DFT results

Within r²SCAN, monoclinic CaMg(PO₄)F (space group C2/c) is found to have a magnetic moment of 0.00 μB per formula unit. Within r²SCAN, Mn2CoSi (space group I4/mmm) (remark: doubtful) is found to have a net moment of 3.0 μB/formula unit. orthorhombic NiCo₃B₂ (space group Fmm2) was studied in GGA-PBEsol (remark: other calculations of this phase find no net moment), where its total spin moment per formula unit equals 2.33 μB. Within r²SCAN, Co7Ge (space group Cmce) is found to have a net moment per formula unit of 12.2 μB. Within r²SCAN, hexagonal IrCo (space group P6̄m2) is found to have a magnetic moment per formula unit of 2.56 μB. tetragonal Sc₂CoAg (space group P4/mmm) was studied in r²SCAN (remark: doubtful; other calculations of this phase find no net moment), where its total magnetic moment equals 0.67 μB/formula unit. monoclinic CoNi₂₄Bi₁₅S₁₆ (space group Pm) was studied in r²SCAN+rVV10 (remark: the magnetic order is undecided), where its magnetic moment equals 2.03 μB per formula unit. tetragonal LaHfPt (space group P4/nmm) was studied in r²SCAN, where its net magnetic moment equals 0.00 μB per formula unit. NaGaPb2 (space group C2221) was studied in r²SCAN+rVV10, where its net moment equals 0.00 μB per formula unit. Within HSE, rhombohedral SrHgO₂ (space group R3̄m) is found to have a net magnetic moment per formula unit of 0.00 μB. Within r²SCAN, orthorhombic KEu₂Mg₄Ge₄ (space group Immm) is found to have a total spin moment of 0.00 μB per formula unit. CuTa2O6 (space group P-1) was studied in WC, where its total magnetic moment equals 0.00 μB per formula unit. Within r²SCAN+rVV10, rhombohedral HgBe₃Br₆ (space group R3̄) is found to have a magnetic moment per formula unit of 0.00 μB. Sc8Zr4Co2RuSnGe2 (space group Immm) was studied in r²SCAN, where its total spin moment equals 0.00 μB/formula unit. K4AuInSn3 (space group Cc) was studied in GGA-PBE, where its total spin moment per formula unit equals 0.00 μB. Within r²SCAN, HfV2O7 (space group P21) is found to have a net magnetic moment of 0.00 μB/formula unit.